DFT results

Within r2SCAN+U, Mn4La3SrO12 in Im-3m, no. 229 is found to have a computed band gap of the insulating spin channel of 3.61 eV. The As 3d core level of cubic gallium(III) arsenide (reference: arsenic, in space group 166) was studied in r²SCAN, where its electron binding energy with the valence band edge Ev taken as zero equals 40.46 eV, its core-level ΔEb equals -1.24 eV, its core-level shift excluding final-state screening equals -1.52 eV and its final-state contribution to the core-level shift equals 0.28 eV. C18H14F4N2O2 in P-1, no. 2 was studied in r2SCAN+rVV10, where its modulus of elasticity in shear equals 8.0 GPa, its tensile modulus equals 21.0 GPa, its transverse contraction ratio equals 0.31, its ρ_calc equals 1.66 g/cm^3, its bulk modulus B equals 13.8 GPa and its universal elastic anisotropy index equals 11. CrVZr2 in R-3m, no. 166 was studied in LDA, where its magnetic moment per atom equals 0.33 μB per atom. PdIrY2Si4 in Amm2, no. 38 was studied in r²SCAN, where its PDOS(EF) of yttrium 4d orbitals per eV per atom of Y equals 0.45, its PDOS(EF) of iridium 5d orbitals per eV per atom of Ir equals 0.29, its PDOS(EF) of palladium 4d orbitals per eV per atom of Pd equals 0.15 and its PDOS(EF) of silicon 3p orbitals per eV per atom of Si equals 0.21. hexagonal CoNiP in P-62m was studied in r²SCAN, where its unscreened free-carrier plasma energy ħω_p equals 2.06 eV, its energy of the lowest plasmon mode equals 22.85 eV, its total solar absorptance of an opaque surface equals 46 %, its VLT (10 nm film) equals 20 %, its width of the hyperbolic frequency range equals 0.00 eV and its mean imaginary part of the interband dielectric function from 800 to 2500 nm equals 33. Within r²SCAN, Fe2As3Se in Pm, no. 6 is found to have a cell volume per atom of 15.7 A^3/atom. Rb2KCs3S6 in Imm2, no. 44 was studied in r²SCAN (remark: doubtful: it includes the strain energy of another functional's geometry), where its E_f equals -1.10 eV per atom. InTiAu2 in Fm-3m, no. 225 was studied in r²SCAN, where its C11 equals 143 GPa, its C12 equals 128 GPa and its C44 equals 62.6 GPa. Within r2SCAN+U, Fe6OF11 in Cm, no. 8 is found to have a density of states effective mass for electrons of 22 m0, a Nc at 300 K of 2.5e+21 per cm³, an energy separation to the next conduction band of the same spin of 0.08 eV, an opposite-spin CB edge relative to the overall CB minimum of 1.70 eV, a m*_DOS,h of 28 m0 and an effective DOS Nv (T = 300 K) of 3.7e+21 per cm³. Within r2SCAN+rVV10, the interface between Ir (001) and ReB2 (11−20) is found to have a work of separation of 5.89 J/m2, an adhesion work (no more than twice the surface energy of the metal) of 5.89 J/m2, a Young's contact angle of 49 degrees and an equilibrium interfacial distance d0 of 1.93 Å. Within r2SCAN+DMFT at 600 K with a fixed double counting, Ti4Hf3K5Te14 in P-3m1, no. 164 (double counting: fixed, bands: r2scan, kelvin: 600) is found to have a share of the density of states projected onto magnetic ions at the poorer gap edge in dynamical mean-field theory (0 if there is no gap or a wide band sets it) of 0.00 %. Within r2SCAN+U, V6MgO15 in Cm, no. 8 is found to have a magnetisation μ0M of 0.087 T and a spin polarization at EF of 100 %. SnCdAg2Se2S2 in C2, no. 5 was studied in r2SCAN+rVV10, where its mean Bader effective charge QB of Ag equals 0.38 e, its mean Bader effective charge QB of Cd equals 0.88 e, its mean Bader effective charge QB of Sn equals 1.43 e, its mean Bader effective charge QB of Se equals -0.69 e and its mean Bader effective charge QB of S equals -0.84 e. Within r²SCAN, Ir4Si5 in P21/m, no. 11 (calculated at 600 K) is found to have a phonon frequency below which 50% of the heat is carried for a grain size of 100 nm of 71 cm-1 and a phonon frequency below which 90% of the heat is carried for a grain size of 100 nm of 146 cm-1. AlSnMg6 in P4/mmm, no. 123 was studied in GGA-PBEsol, where its E_f equals -0.08 eV per atom. GeSiS4 in I-4, no. 82 (calculated at 300 K) was studied in r²SCAN, where its wavenumber below which vibrational modes carry 50% of the heat current equals 57 cm-1 and its wavenumber below which vibrational modes carry 90% of the heat current equals 122 cm-1. Within r²SCAN, defect chalcopyrite ZnGa2Se4 in I-4 is found to have a computed energy band gap of 2.01 eV. As measured, it has a band gap of 2.2 eV (defect chalcopyrite, 298 K, approximate). Within r2SCAN+rVV10, RbTlF2 in Pmmn (2 + 2 superlattice) (remark: doubtful) is found to have a hole effective mass mh* harmonically averaged over directions of 1.605 m0. An interstitial Al atom in In3BiTe2 in I4/mmm, no. 139 was studied in r2SCAN+rVV10, where its Al binding energy (one added atom) equals -0.96 eV, its voltage for inserting one aluminum atom equals -0.32 V, its relaxation volume of one Al interstitial equals 31.1 Å³ and its difference in total cell magnetic moment (with minus without one interstitial Al atom) equals 0.00 μ_B. Within r2SCAN+U, CuNb2O6 in C2/m is found to have a hull distance of 48 meV atom⁻¹ and a ρ_calc of 5.26 g/cm^3. Experimentally, CuNb2O6 (phase not stated) has a density of 5.6 g/cm³. PaCs2F7 in C2/c, no. 15 was studied in r²SCAN, where its energy spacing of the two uppermost valence bands equals 0.01 eV. Zn3Ni2Zr2 in C2/m, no. 12 was studied in r²SCAN, where its cell volume per atom equals 15.3 A^3/atom. Within r2SCAN+rVV10, C3H7Br2NO2Pb in P21/c is found to have a hull distance of 86 meV atom⁻¹, an E_coh per atom of 4.14 eV per atom, a ρ_calc of 3.77 g/cm^3 and a formation energy with SOC of -0.619 eV per atom.